At the MACE-MPA-0+D3(BJ) (machine-learned potential) level, HgMg₂S₂Se (R3m) shows a volume of the conventional unit cell (hexagonal axes, 18 atoms) of 444.7 Å³.
According to PBEsol, the lithium nickel boride LiNi₂B₂ (P4/mbm) has a unit-cell volume of 82.00 Å³ and a number of formula units Z of 2.
According to r2SCAN, the sodium silver thallium fluoride Na₂AgTlF₆ (R3) has a volume of the conventional unit cell (hexagonal axes, Z = 3) of 445.2 Å³.
According to PBE, tetragonal calcium manganate has a unit-cell volume of 210.7 Å³ and a number of formula units Z of 4.
According to PBEsol, Ti₂CN (C2/m) has a cell volume of 153.3 Å³ and a number of formula units Z of 4.
At the rev-vdW-DF2 level, platinum dibismuthide (C2/m) shows a cell volume V (Z = 4) of 320.8 Å³.
At the SevenNet-l3i5 (machine-learned potential) level, the Ni-Au-Ag-Sn compound Ni₄AuAgSn₄ (Pm) shows a volume of the conventional unit cell of 174.2 Å³, a number of formula units Z of 1 and a volume per atom of 17.42 Å³.
According to PET-MAD-S 1.6 (machine-learned potential), InGaSbP (R3m) has a unit cell volume (hexagonal axes) of 328.5 Å³, a number of formula units Z of 3 and a volume per atom of 27.37 Å³.
At the r2SCAN level, ZrNbN (P4/nmm) shows a unit-cell volume of 170.5 Å³, a number of formula units Z of 4 and a volume per atom of 14.21 Å³.
At the HSE06 level, the sodium lutetium magnesium sulfide NaLuMg₆S₈ (R3m) shows a cell volume (hexagonal axes, 48 atoms) of 1082 Å³.
At the HISS level, the Fe-Au compound FeAu₃ (I4/mmm) shows a volume of the unit cell (8 atoms) of 134.6 Å³.
At the B3LYP level, the rubidium iron fluoride RbFeF₆ (R3̄m) shows a conventional cell volume (hexagonal axes) of 398.4 Å³ and a number of formula units Z of 3.
At the rigid-ion Morse (force field) level, Sr2SiO4 (Fddd) shows a volume of the unit cell (Z = 8) of 875.3 Å³ and a volume per atom of 15.63 Å³.
At the MACE-MPA-0 (machine-learned potential) level, PbBe₃TeSSe₂ (Cm) shows a cell volume of 354.9 Å³ and a number of atoms in the cell of 16.
According to PBEsol, stannite Ag₂CdSnS₄ has a unit cell volume of 378.3 Å³, a number of formula units Z of 2 and a volume per atom of 23.65 Å³.
According to PET-OMat-S (machine-learned potential), GaSbBP₃ (P3m1) has a unit cell volume of 119.9 Å³ and a number of formula units Z of 1.
At the PBEsol level, the Rh-Ni-Cu compound RhNiCu₂ (Pmm2) shows a conventional cell volume of 47.03 Å³ and a number of formula units Z of 1.
According to PBEsol, the thallium mercury indium chloride TlHgInCl₆ (P312) has a unit-cell volume of 269.0 Å³, a number of formula units Z of 1 and a volume per atom of 29.88 Å³.
At the r2SCAN+rVV10 level, the cesium palladium bismuth sulfide CsPd₅BiS₂ (Amm2) shows a unit cell volume of 382.7 Å³, a number of atoms in the cell of 18 and a volume per atom of 21.26 Å³.
According to LDA, Ba2Mg2PbGe (Imma) has a cell volume V of 710.3 Å³ and a number of formula units Z of 4.
At the r2SCAN level, the potassium lanthanum copper arsenide KLa₂Cu₂As₃ (R3̄m) shows a cell volume (hexagonal axes, 24 atoms) of 595.4 Å³ and a volume per atom of 24.81 Å³.
According to HSE06, the barium lead tin sulfide BaPb₄SnS₆ (C2/m) has a volume of the conventional unit cell (24 atoms) of 657.0 Å³.
According to PBE, In (Fm-3m) has a volume of the unit cell of 109.2 Å³ and a number of atoms in the cell of 4.
According to r2SCAN, Cs₂GeTe₃O₁₂ (R3̄m) has a conventional cell volume (hexagonal axes, 54 atoms) of 764.6 Å³.
According to r2SCAN, NaMn3Nb4O12 (Im-3) has a volume of the unit cell of 459.2 Å³, a number of formula units Z of 2 and a volume per atom of 11.48 Å³.
At the PBE level, Cu2HgSnS4 (I-42m) shows a conventional cell volume (Z = 2) of 352.3 Å³.
At the rev-vdW-DF2 level, orthorhombic tungsten telluride shows a volume of the unit cell of 312.7 Å³, a number of atoms in the cell of 12 and a volume per atom of 26.06 Å³.
At the PBEsol level, the cadmium mercury telluride Cd₂HgTe₃ (Cmc2₁) shows a volume of the conventional unit cell (24 atoms) of 822.8 Å³.
According to BEEF-vdW, Pb5SSe4 (I4/mmm) has a unit cell volume of 605.7 Å³ and a number of formula units Z of 2.
At the HSE06+D3 level, indium monosulfide (R3m) shows a unit cell volume (hexagonal axes, 12 atoms) of 304.4 Å³.
At the r2SCAN level, the barium gallium oxide Ba₃GaO₅ (I4/mcm) shows a unit cell volume of 619.2 Å³, a number of formula units Z of 4 and a volume per atom of 17.20 Å³.
At the PBEsol level, the Ni-Fe compound NiFe (P6̄m2) shows a volume of the unit cell (Z = 1) of 21.47 Å³.